First-principles data

According to derived from HSE06, and from the study of self-trapping (r2SCAN, with the carrier's self-interaction removed), with any spin-orbit correction, La3TlO6 (R-3, no. 148) has a calculated self-trapped electron level above the VBM (any SOC correction included in the gap) of 1.56 eV.

According to derived from HSE06, and from the study of self-trapping (r2SCAN, with the carrier's self-interaction removed), with any spin-orbit correction, TlLiNaRbF6 (P21, no. 4) has a calculated self-trapped electron level above the VBM (any SOC correction included in the gap) of 1.86 eV.

At the derived from HSE06, and from the study of self-trapping (r2SCAN, with the carrier's self-interaction removed), with any spin-orbit correction level, LuGeO3 (P41212, no. 92) shows a calculated self-trapped electron level above the VBM (any SOC correction included in the gap) of 2.75 eV.

At the derived from HSE06, and from the study of self-trapping (r2SCAN, with the carrier's self-interaction removed), with any spin-orbit correction level, SnTiO4 (P21212, no. 18) shows a calculated self-trapped electron level above the VBM (any SOC correction included in the gap) of 3.22 eV.